At the PBEsol level, NiAuIn2 (space group R3m, #160) (using the NiAuAg2 cell parameters) shows a lowest optical phonon at the zone centre (negative if imaginary) of 40.59 cm⁻¹. At the r2SCAN level, Na2PdH2 (space group I4/mmm) shows a bulk modulus of 30 GPa. According to r2SCAN, MgMoN2 (space group P6_3/mmc, #194) (600 K) has a median free path (heat carriers) of 32 nm, a median speed (heat carriers) of 4.9 km/s and a median lifetime (heat carriers) of 6.5 ps. At the mBEEF level, Rb2RuF6 (space group P-3m1, #164) shows a calculated band gap of 0.7 eV. At the r²SCAN, against HSE06's band edges level, Ga-site vanadium in Ag2Ga2SeS3 (space group C2, #5) shows a defect's donor level, below the conduction-band bottom of 1.41 eV, a defect's deepest level, from the nearer band edge of 0.62 eV, a peak of the defect's emission of 1.20 eV and a defect's classical barrier to capture of 1.79 eV. According to HSE06, a Ge–Ca defect pair (Ge_Zr–Ca_Zr) in monoclinic ZrO2 (space group P2_1/c, #14) (remark: the host may rearrange around Ca_Zr–Ge_Zr(0); the host may rearrange around Ca_Zr(0)) has a binding energy (positive if they attract) (Ca_Zr(0) + Ge_Zr(0) → Ca_Zr–Ge_Zr(0)) of 0.93 eV. According to r2SCAN, Co2Rh3 (space group C2/m) has an elastic constant (C46) of 39.4 GPa. At the r2SCAN level, a (107)-oriented ZrNb2SnH6 surface (space group I4/mmm, #139) shows a surface energy of 0.9 J/m2.